Crystal, Space group, System, Theory, Remark, Result
Tl2TeI6, "P2_1/c, No. 14", -, r2SCAN+rVV10, -, elastic constant (C11) 21.5 GPa; elastic constant (C12) 13.2 GPa; elastic constant (C13) 13.1 GPa; elastic constant (C22) 18.9 GPa; elastic constant (C23) 15.8 GPa; elastic constant (C33) 24.8 GPa
LaGa4Al2, "Immm, No. 71", -, r²SCAN, -, states at the Fermi level per eV per atom of its element (La 5d) 0.22; states at the Fermi level per eV per atom of its element (La 4f) 0.055; states at the Fermi level per eV per atom of its element (Ga 4s) 0.019; states at the Fermi level per eV per atom of its element (Ga 4p) 0.077; states at the Fermi level per eV per atom of its element (Al 3p) 0.080
CsNaTe, "P4/nmm, No. 129", interstitial Te, r2SCAN+rVV10 with HSE06 band edges, further charges may be stable, transition level above valence band (0/-2) 2.26 eV; transition level below conduction band (0/-2) 0.64 eV
ordered Ga0.5Al0.5As0.25Sb0.75, "Fmm2, No. 42", Aem2 ordering, HSE06, -, energy relative to the Pmm2 order -2.988 meV/atom
MnCoNi2, "P4/mmm, No. 123", -, r²SCAN, -, interband ε2 (0.5 eV) 18; interband ε2 (0.75 eV) 22; interband ε2 (1 eV) 23; interband ε2 (1.25 eV) 24; interband ε2 (1.5 eV) 21; interband ε2 (2 eV) 19
La6Sn2BiSe3, "C2/m, No. 12", -, r2SCAN+rVV10, -, states at the Fermi level per eV per atom of its element (La 5d) 0.35; states at the Fermi level per eV per atom of its element (La 4f) 0.056; states at the Fermi level per eV per atom of its element (Sn 5s) 0.001; states at the Fermi level per eV per atom of its element (Sn 5p) 0.17; states at the Fermi level per eV per atom of its element (Bi 6s) 0.001; states at the Fermi level per eV per atom of its element (Bi 6p) 0.075
ZrGeTe, "P4/nmm, No. 129", holes, r2SCAN + spin-orbit coupling, "The undoped crystal's own electrons and holes change the coefficient by 10 μV/K or more up to 10²¹ per cm³ at 300 K, up to 10²¹ at 600 K and up to 10²¹ at 900 K, and the second set's often at heavier doping and lower temperature too. Those values, of which some even have their sign reversed, hang on the overlap, and on giving electrons and holes the same relaxation time. r2SCAN can close a real gap. HSE06 gives these bands no gap", Seebeck coefficient at 900 K (doping 1e+21 per cm³) 7 μV/K
RbCeVO5, "C2/c, No. 15", -, r²SCAN, -, mean Bader basin volume (Rb) 25.4 Å³; mean Bader basin volume (Ce) 16.4 Å³; mean Bader basin volume (V) 7.8 Å³; mean Bader basin volume (O) 17.8 Å³
LiRuSn4, "I4/mcm, No. 140", -, r²SCAN, -, permittivity at 633 nm (ε1) 11; permittivity at 633 nm (ε2) 23
Cd4BeS5, "I-4, No. 82", "S-site vacancy, direct coordinates 0 0.5 0.25, Wyckoff symbol 2c", r2SCAN with HSE06 band edges, -, transition level above valence band (+2/0) 1.25 eV; transition level below conduction band (+2/0) 1.35 eV
Sb2Se3, C2/m, "Te on Sb's site, site 4i at 0.3 0 0.86, in the growth that favours it most", r2SCAN+rVV10 with HSE06 band edges, further charges may be stable, formation energy with Fermi level at valence band top (charge +1) -0.01 eV; formation energy with Fermi level at valence band top (charge -1) 1.49 eV
double perovskite Ca2InTaO6, -, -, "PBEsol, of the electrons alone, at long wavelengths", -, refractive index 2.138; birefringence 0.029
SrIn2As2, R-3m, -, SevenNet-l3i5 (machine-learned potential), without LO-TO splitting, highest zone-center phonon 177 cm-1
Sr2MgTeO6, "C2/m, No. 12", -, GW (G₀W₀@r2SCAN), -, calculated band gap 5.60 eV
BaAg2GeS4, "I-42m, No. 121", "neutral Ag-site vacancy, Ag-rich", r²SCAN, -, unrelaxed formation energy 0.46 eV
amorphous 77.7SiO2-16MgO-6.4Y2O3 (mol%), -, -, r2SCAN+rVV10, a learned potential made the glass; this method failed its lab check; its conductivities tend to be low, Allen-Feldman thermal conductivity (100 K) 0.430 W/(m K); Allen-Feldman thermal conductivity (150 K) 0.601 W/(m K); Allen-Feldman thermal conductivity (200 K) 0.719 W/(m K); Allen-Feldman thermal conductivity (250 K) 0.803 W/(m K); Allen-Feldman thermal conductivity (400 K) 0.952 W/(m K); Allen-Feldman thermal conductivity (500 K) 1.01 W/(m K)